DFT results

Li2CaTiO4 (space group #121) was studied in r²SCAN+rVV10, where its M_tot per f.u. equals 0.00 μ_B.